Calculated properties

## Pt5Au (space group Cmmm, #65)
LAK results
cell volume V (Z = 2): 198.3 Å³
volume per atom: 16.53 Å³

## SnTi2S2Se4 (space group C2, #5)
r²SCAN+rVV10 results
cell volume V (Z = 2): 411.7 Å³

## AlIn2P2As (space group Cm)
DFT-PBE results
cell volume V: 606.2 Å³
number of formula units Z: 4
volume per atom: 25.26 Å³

## Al2Cr4O9 (space group P321, #150)
DFT-HSE06 results
cell volume V (Z = 2): 276.9 Å³

## Cu3TaS3Te (space group R3m, #160)
TM results
cell volume V (hexagonal axes, Z = 3): 505.1 Å³
volume per atom: 21.04 Å³

## Sr4Sb4Bi3P (space group I4mm, #107)
DFT-PBEsol results
cell volume V: 799.7 Å³
number of atoms in the cell: 24

## Np2ClF5 (space group Immm)
DFT-r2SCAN results
cell volume V: 268.3 Å³
number of atoms in the cell: 16

## Ga3N2As (space group I-4m2, #119)
DFT-PBEsol results
cell volume V: 174.4 Å³
number of formula units Z: 2

## SnS2 (space group P42/nmc)
r²SCAN+rVV10 results
cell volume V: 154.8 Å³
number of formula units Z: 2

## HfTiSi4 (space group F222)
PET-OMat-S (machine-learned potential) results
cell volume V: 366.4 Å³
number of formula units Z: 4

## Sr2PtH4 (space group I4/mmm, #139)
BLYP+D3(BJ)-ATM results
cell volume V: 197.8 Å³
number of formula units Z: 2
volume per atom: 14.13 Å³

## Ca4HfN4 (space group P-1, #2)
DFT-r2SCAN results
cell volume V (Z = 2): 301.9 Å³

## Tl2PdBr4 (space group Pmma)
r²SCAN+rVV10 results
cell volume V: 406.7 Å³
number of formula units Z: 2
volume per atom: 29.05 Å³

## MgSiN2 (space group P3m1, #156)
PBE+D3(BJ) results
cell volume V: 43.35 Å³
number of atoms in the cell: 4
volume per atom: 10.84 Å³

## Co2Ge (space group Cmcm)
DFT-r2SCAN results
cell volume V: 140.4 Å³
number of atoms in the cell: 12

## Y3NiCu2Al3 (space group P-62m, #189)
PET-OMat-S (machine-learned potential) results
cell volume V: 170.2 Å³
number of formula units Z: 1

## C4F12O5Sb2 (space group C2/c)
r²SCAN+D3(BJ) results
cell volume V (Z = 4): 1283 Å³
volume per atom: 13.94 Å³

## Cd2STe (space group P3m1, #156)
PET-OMAD-S (machine-learned potential) results
cell volume V: 117.0 Å³
number of formula units Z: 1
volume per atom: 29.25 Å³

## O1-NiO2
DFT (LDA) results
cell volume V (Z = 1): 26.94 Å³

## MnP-type CrP (space group Pnma)
MACE-MPA-0 (machine-learned potential) results
cell volume V (Z = 4): 97.77 Å³

## Hf2S (space group P-3m1, #164)
DFT-PBEsol results
cell volume V (3 atoms): 56.36 Å³

## InGaAl10Sb2As10 (space group Fmm2, #42)
DFT-r2SCAN results
cell volume V (Z = 4): 2330 Å³

## Ti4AgC2I (space group P-6m2, #187)
r²SCAN+rVV10 results
cell volume V (Z = 1): 119.8 Å³
volume per atom: 14.98 Å³

## PrNiGe (space group I4_1md, #109)
DFT-PBE results
cell volume V (12 atoms): 249.5 Å³